DFT results

At the r2SCAN+rVV10 with HSE06 band edges level, cubic BaZrO3(100) on cubic ZnGa2O4(100) shows a valence offset (film less substrate) of 1.29 eV and a conduction offset (film less substrate) of 1.55 eV.
At the r²SCAN level, amorphous Si92Al8 oxynitride with 25% N (remark: a learned potential made the glass) shows a static dielectric constant of 5.09.
At the r2SCAN+rVV10 level, melt-quenched amorphous B0.5Si0.5O1.07N0.46 (remark: a learned potential made the glass; the cells have voids) shows an electronic dielectric constant of 2.49 and a static dielectric constant of 4.24.
According to r²SCAN, Ag4Pd5Mg (space group P4/mmm) has an elastic constant (C11) of 140 GPa, an elastic constant (C12) of 122 GPa, an elastic constant (C13) of 127 GPa, an elastic constant (C33) of 141 GPa, an elastic constant (C44) of 84.2 GPa and an elastic constant (C66) of 80.6 GPa.
According to r²SCAN, the (001) ZnSiAsP surface (space group I2_12_12_1) (terminated by a half layer of As over ZnSi, from the bulk band edges) has a surface ionization energy of 5.60 eV.
At the r²SCAN level, Ru2Y3Ca (space group P4/mmm) shows a mean Bader basin volume (Ca) of 22.2 Å³, a mean Bader basin volume (Y) of 21.0 Å³ and a mean Bader basin volume (Ru) of 30.0 Å³.
According to HSE06, NpYRb2O6 (space group Fm-3m) has a calculated least direct gap of 3.06 eV, a calculated band gap with spin-orbit coupling of 2.67 eV and a calculated least direct gap with spin-orbit coupling of 2.71 eV.
At the r²SCAN level, CuAg3F8 (space group R-3m) shows a rms displacement along one axis at 0 K (Ag) of 0.041 Å, a rms displacement along one axis at 0 K (Cu) of 0.038 Å and a rms displacement along one axis at 0 K (F) of 0.066 Å.
At the r²SCAN level, Pd4ZrHf2Sb4 (space group I-42m) (at T = 300 K) shows a lattice thermal conductivity within one 100 nm grain (a) of 3.9 W/(m K), a lattice thermal conductivity within one 100 nm grain (b) of 3.9 W/(m K) and a lattice thermal conductivity within one 100 nm grain (c) of 3.2 W/(m K).
At the r²SCAN level, wurtzite MgSe (space group P63mc) shows a lowest optical phonon at the zone centre (negative if imaginary) of 60.33 cm⁻¹, a mean electronic relative permittivity of 4.235, a long-wavelength refractive index (mean over directions) of 2.058 and a birefringence (extraordinary less ordinary index) of 0.023. Experiment gives MgSe (phase not stated) a refractive index of 2.42 (at 589 nm). Experiment gives MgSe (rock salt, Fm-3m) an electronic permittivity of 5.9.
At the r2SCAN+rVV10 level, cubic NiAl(111) grown on tetragonal HfSiS(001) shows a work of separation of 1.59 J/m², a shortest distance across of 2.10 Å and a contact potential of -0.31 eV.
According to r²SCAN, Nb3Te (space group Pm-3n) has a field gradient Vzz (Nb) of -2.13 ×10²¹ V/m², a field gradient's asymmetry (Nb) of 0.00, a quadrupole coupling size (Nb) of 16.5 MHz, a highest NQR line (Nb) of 2.74 MHz and a field gradient Vzz (Te) of 0.00 ×10²¹ V/m².